First-principles data

[r²SCAN+U] SrLaFeO4 (strontium lanthanum iron oxide) (space group No. 107): unit cell volume (14 atoms) = 190.4 Å³
[r²SCAN+SOC] In4N3As (space group Pm): cell volume V (8 atoms) = 146.0 Å³
[LDA] VNbCo6 (space group P4/mmm): cell volume V = 85.48 Å³, number of formula units Z = 1
[r²SCAN+rVV10] Mg4TeSe3 (space group No. 156): unit cell volume = 222.1 Å³, number of formula units Z = 1
[r²SCAN+U] Li4FeCrO6 (lithium iron chromium oxide) (space group No. 1): unit-cell volume (12 atoms) = 101.8 Å³
[HSE06] Ge3Ta4O16 (space group No. 217): cell volume V (46 atoms) = 569.0 Å³
[r²SCANh] Ta4AlC3 (tantalum aluminum carbide) (space group No. 194): volume of the conventional unit cell = 202.2 Å³, number of formula units Z = 2, volume per atom = 12.64 Å³
[MS-PBEl] FeB-type HfSi (space group Pnma): volume of the unit cell (8 atoms) = 135.2 Å³
[r²SCAN+D4] ZnBiO2Cl (space group No. 11): conventional cell volume = 180.5 Å³, number of formula units Z = 2
[r²SCAN] TaWN2 (tantalum tungsten nitride) (space group No. 26): cell volume (Z = 2) = 98.37 Å³
[GGA-PBEsol] SnKI2Br (space group No. 38): volume of the conventional unit cell (20 atoms) = 882.4 Å³
[r²SCAN] KAgO (potassium silver oxide) (space group No. 129): cell volume (6 atoms) = 102.5 Å³, volume per atom = 17.08 Å³
[vdW-DF] Ni-Cu compound NiCu3 (space group No. 67): unit cell volume = 197.2 Å³, number of formula units Z = 4
[rVV10] HfSe2BrCl (space group No. 1): unit-cell volume = 269.1 Å³, number of atoms in the cell = 10
[SevenNet-l3i5 (machine-learned potential)] Hf8TeSeS2 (space group Imm2): cell volume V = 504.0 Å³, number of atoms in the cell = 24, volume per atom = 21.00 Å³
[r²SCAN+rVV10] Ag2Ta2Se5 (space group R-3m): unit cell volume (hexagonal axes, Z = 3) = 560.8 Å³
[r²SCAN] Hf4C3 (hafnium carbide) (space group No. 65): conventional cell volume = 198.7 Å³, number of formula units Z = 2
[HSE12+SOC] W4C3 (space group R-3m): unit cell volume (hexagonal axes, Z = 3) = 235.6 Å³
[PET-OMat-S (machine-learned potential)] In6AsSb5 (space group No. 156): volume of the unit cell (12 atoms) = 424.4 Å³
[AM05] V-Fe compound VFe (space group No. 221): unit cell volume (Z = 1) = 22.93 Å³, volume per atom = 11.46 Å³
[HISS] Ta-Pd compound TaPd5 (space group No. 12): unit cell volume = 180.2 Å³, number of formula units Z = 2
[r²SCAN+rVV10] GaSeCl (space group No. 58): unit cell volume = 300.2 Å³, number of formula units Z = 4, volume per atom = 25.02 Å³
[PET-OMAD-S (machine-learned potential)] BiCuSeO (space group P4/nmm): unit cell volume (Z = 2) = 135.0 Å³
[r²SCAN] B2NP (space group No. 122): volume of the unit cell (16 atoms) = 137.6 Å³